DFT results

r2SCAN+U gives TiNb2O5 (P1) a unit cell volume of 380.8 Å³, a number of atoms in the cell of 32 and a volume per atom of 11.90 Å³.
DFT-HSE06 predicts that Rb<sub>2</sub>CO<sub>3</sub> (P2<sub>1</sub>/c) has a unit cell volume (24 atoms) of 449.8 Å³.
r2SCAN+D3(BJ) gives PbO (P4/nmm) a unit cell volume of 80.21 Å³ and a number of atoms in the cell of 4.
DFT-PBEsol gives ordered Si<sub>0.5</sub>Ge<sub>0.2</sub>Sn<sub>0.3</sub> (Imm2) a volume of the conventional unit cell (20 atoms) of 490.3 Å³.
DFT-r2SCAN gives Ti<sub>2</sub>PtNiAl<sub>2</sub> (P-6m2) a volume of the unit cell of 87.49 Å³ and a number of formula units Z of 1.
SevenNet-l3i5 (machine-learned potential) gives Sr2CuO4 (I4/mmm) a volume of the conventional unit cell (14 atoms) of 189.8 Å³ and a volume per atom of 13.56 Å³.
DFT-r2SCAN predicts that MoAl (P4/nmm) has a volume of the unit cell (4 atoms) of 60.90 Å³ and a volume per atom of 15.23 Å³.
PET-OMAD-S (machine-learned potential) gives PbCd<sub>2</sub>ZnSe<sub>4</sub> (P3m1) a unit cell volume of 229.7 Å³ and a number of formula units Z of 1.
DFT-r2SCAN predicts that Ba2PtHgN (P4/mmm) has a cell volume of 132.5 Å³ and a number of atoms in the cell of 5.
DFT-r2SCAN gives MnZr<sub>3</sub>N<sub>5</sub> (P1) a unit-cell volume of 114.8 Å³, a number of formula units Z of 1 and a volume per atom of 12.76 Å³.
r2SCAN+rVV10 predicts that MgAl<sub>2</sub>S<sub>4</sub> (R-3m) has a unit cell volume (hexagonal axes) of 430.9 Å³ and a number of formula units Z of 3.
DFT-r2SCAN gives SrLa3InAl7 (R3m) a cell volume (hexagonal axes, Z = 3) of 835.9 Å³ and a volume per atom of 23.22 Å³.
PET-OMat-S (machine-learned potential) predicts that BeMgO<sub>2</sub> (I-42d) has a conventional cell volume of 148.9 Å³, a number of atoms in the cell of 16 and a volume per atom of 9.306 Å³.
DFT-PBEsol predicts that tetragonal SrWO<sub>4</sub> has a unit cell volume of 345.4 Å³ and a number of atoms in the cell of 24.
DFT-r2SCAN predicts that Ti17S18 (C2) has a unit-cell volume of 1074 Å³ and a number of formula units Z of 2.
DFT-PBEsol predicts that Ti<sub>5</sub>Ru (Cmmm) has a unit cell volume (12 atoms) of 189.0 Å³ and a volume per atom of 15.75 Å³.
MACE-MPA-0 (machine-learned potential) predicts that SrPbSnTiO<sub>6</sub> (P4mm) has a unit-cell volume (Z = 1) of 132.7 Å³.
r2SCAN+rVV10 gives Sc<sub>4</sub>Te<sub>4</sub>Se (C2/m) a volume of the conventional unit cell (18 atoms) of 468.2 Å³.
r2SCAN+U predicts that TmMnO<sub>3</sub> (Pnma) has a unit cell volume (20 atoms) of 220.2 Å³ and a volume per atom of 11.01 Å³.
DFT-PBEsol predicts that ZnAlGaSeTe3 (P1) has a volume of the unit cell of 198.0 Å³ and a number of atoms in the cell of 7.
AM05 gives NaGaTe2 (I-42d) a unit cell volume (Z = 4) of 553.1 Å³ and a volume per atom of 34.57 Å³.
PET-OMat-S (machine-learned potential) gives Ti4MoPt3 (P4/mmm) a volume of the conventional unit cell (Z = 1) of 127.1 Å³.
r2SCAN+rVV10 gives LiInP<sub>2</sub> (P-42<sub>1</sub>m) a volume of the conventional unit cell of 179.8 Å³ and a number of formula units Z of 2.
PET-MAD-S 1.6 (machine-learned potential) predicts that Sc3S4 (I4/mmm) has a cell volume V of 278.1 Å³ and a number of atoms in the cell of 14.